Compound & Symmetry & Method & Result \\
\hline
BaMnSb2 & P4/nmm & PET-OMat-S (machine-learned potential) & unit cell volume 244.7 Å³; number of atoms in the cell 8; volume per atom 30.58 Å³ \\
Bi3O4Cl & C2/c & DFT-PBE & unit cell volume 636.8 Å³; number of formula units Z 4 \\
ZnRe2O8 & P-3m1 & r²SCAN+rVV10 & cell volume V 169.7 Å³; number of atoms in the cell 11; volume per atom 15.43 Å³ \\
VFe2B4 & Immm & DFT-r2SCAN & volume of the conventional unit cell 111.6 Å³; number of formula units Z 2 \\
MoSb & P63/mmc & MACE-MPA-0 (machine-learned potential) & unit-cell volume 86.33 Å³; number of formula units Z 2 \\
Te2SO9 & Cmmm & DFT-r2SCAN & cell volume (Z = 2) 306.2 Å³ \\
RuGe & Pm-3m & DFT-PBE & volume of the conventional unit cell 27.99 Å³; number of atoms in the cell 2 \\
LaH2I & R-3m & rVV10 & volume of the conventional unit cell (hexagonal axes) 503.8 Å³; number of formula units Z 6 \\
HfTi2Ru4Al & Pmmm & MACE-MPA-0 (machine-learned potential) & cell volume (Z = 1) 119.9 Å³; volume per atom 14.98 Å³ \\
Rb3SeO4F & P-43m & WC & unit cell volume 189.8 Å³; number of formula units Z 1; volume per atom 21.09 Å³ \\
Al4Te3SeAt4 & P1 & HSE06+D3(BJ) & unit cell volume 403.8 Å³; number of formula units Z 1 \\
Y2TiAlC & P4/mmm & SCAN+rVV10 & unit-cell volume 100.1 Å³; number of formula units Z 1 \\